Sc2Ru5GaSi2 in P4/mbm, no. 127
functional: r²SCAN
ρλ along the worst axis: 22.9 ×10⁻¹⁶ Ω m²

Sr4Cu2Au5 in P2/m, no. 10
functional: r²SCAN
ρλ along the worst axis: 29.7 ×10⁻¹⁶ Ω m²